Simulation summary

r2SCAN+rVV10 gives 2H-CrS2 (P63/mmc) an E above hull of 177 meV per atom, an atomisation energy per atom of 4.01 eV/atom and a density ρ of 3.79 g/cm³.

r2SCAN+U+rVV10 gives Rb3Mn2GeBr9 (P-3m1, #164) an E above hull of 31 meV per atom and a density ρ of 4.12 g/cm³.

DFT-r2SCAN predicts that K2AgAl3F12 (R-3m) has an E above hull of 11 meV per atom, an atomisation energy per atom of 4.86 eV/atom and a density ρ of 3.39 g/cm³.

r2SCAN+rVV10 predicts that CsK3Na2Bi2 (P3m1, #156) has an E above hull of 24 meV per atom, an atomisation energy per atom of 1.88 eV/atom, a density ρ of 3.62 g/cm³ and a ΔEf with SOC of -0.509 eV/atom.